DFT results

Calculations on ZnIn3AsS4 in P1 with r2SCAN+D4 yield a cell volume (Z = 1) of 226.9 Å³ and a volume per atom of 25.21 Å³.
Calculations on rock-salt CsCl in Fm-3m with DFT-r2SCAN yield a cell volume (8 atoms) of 343.4 Å³ and a volume per atom of 42.92 Å³.
With DFT-PBE, we obtain for AlNbO4 in P-4m2 a cell volume of 60.51 Å³ and a number of formula units Z of 1.
Calculations on Na4CaP6O18 in C2/c with DFT-r2SCAN yield a cell volume (116 atoms) of 1471 Å³.
With rev-vdW-DF2, we obtain for IrBr2I2 in Cmmm a cell volume (10 atoms) of 286.6 Å³.
With AM05, we obtain for hexagonal zirconium ruthenium phosphide a cell volume (Z = 3) of 133.6 Å³.
Calculations on K5BiO5 in C2/m with MACE-MPA-0 (machine-learned potential) yield a cell volume (22 atoms) of 443.4 Å³ and a volume per atom of 20.16 Å³.
With DFT-HSE06, we obtain for Ba2P in Fm-3m a cell volume (12 atoms) of 450.5 Å³.
With rigid-ion Morse (force field), we obtain for ordered Sn0.25Ge0.5Si0.25O2 in Immm a cell volume (24 atoms) of 235.4 Å³.
Calculations on caesium hydride in Pm-3m with PBE+D3(BJ) yield a cell volume of 54.40 Å³, a number of atoms in the cell of 2 and a volume per atom of 27.20 Å³.
Calculations on BiTaBr8 in P2/m with PBE+D3(BJ) yield a cell volume (10 atoms) of 320.2 Å³ and a volume per atom of 32.02 Å³.
With BLYP, we obtain for marshite (cuprous iodide) a cell volume (8 atoms) of 244.2 Å³.
With MS1, we obtain for TiNbMo4 in F-43m a cell volume of 405.2 Å³ and a number of atoms in the cell of 24.
Calculations on Sc2InAlN4 in P2/m with DFT-PBEsol yield a cell volume of 87.05 Å³, a number of formula units Z of 1 and a volume per atom of 10.88 Å³.
With PET-OMAD-S (machine-learned potential), we obtain for ordered Ge0.6Si0.4 in R-3m a cell volume (hexagonal axes, 30 atoms) of 646.1 Å³.
With SCAN+rVV10, we obtain for SeP2O6F2 in P-3 a cell volume of 139.9 Å³ and a number of formula units Z of 1.
With DFT-r2SCAN, we obtain for SrSi4O9 in C2 a cell volume of 306.2 Å³ and a number of formula units Z of 2.
With DFT-r2SCAN, we obtain for Ba3In2O5Cl2 in I4/mmm a cell volume of 454.8 Å³ and a number of formula units Z of 2.
Calculations on Nb5Pb3 in Cmmm with HISS yield a cell volume of 317.3 Å³, a number of atoms in the cell of 16 and a volume per atom of 19.83 Å³.
Calculations on NaSc3Ti5V6N15 in C2 with DFT-r2SCAN yield a cell volume of 583.2 Å³ and a number of formula units Z of 2.
Calculations on cubic barium zirconium oxide in Pm-3m with rigid-ion Morse (force field) yield a cell volume of 73.89 Å³ and a number of formula units Z of 1.
With DFT-PBEsol, we obtain for ScGaO3 in Pm-3m a cell volume of 64.81 Å³ and a number of formula units Z of 1.
With DFT-r2SCAN, we obtain for Gd2Co2Zn in Immm a cell volume (Z = 2) of 187.5 Å³.
With r2SCAN+rVV10, we obtain for YMg2Bi2 in P-3m1 a cell volume (5 atoms) of 142.9 Å³ and a volume per atom of 28.58 Å³.
With DFT-PBEsol, we obtain for Ce2SeH4 in R-3m a cell volume (hexagonal axes, Z = 3) of 282.8 Å³.
With mBEEF, we obtain for BaMgAu in P4/nmm a cell volume of 193.5 Å³, a number of formula units Z of 2 and a volume per atom of 32.24 Å³.
Calculations on SnSi2 in P3m1 with PET-MAD-S 1.6 (machine-learned potential) yield a cell volume (Z = 2) of 148.7 Å³ and a volume per atom of 24.79 Å³.
Calculations on K4AuCuAsP in Cm with N12 yield a cell volume (16 atoms) of 438.6 Å³.
With DFT-PBEsol, we obtain for hafnium germanate in P4/mmm a cell volume (Z = 1) of 59.66 Å³.
Calculations on ordered ZrSe0.5S0.5 in P42/n with DFT-r2SCAN yield a cell volume of 731.5 Å³, a number of atoms in the cell of 32 and a volume per atom of 22.86 Å³.
With r2SCAN+rVV10, we obtain for Hg3SbI3 in Pm a cell volume of 262.1 Å³, a number of formula units Z of 1 and a volume per atom of 37.44 Å³.
Calculations on B2 NiMn with HISS yield a cell volume (Z = 1) of 25.98 Å³ and a volume per atom of 12.99 Å³.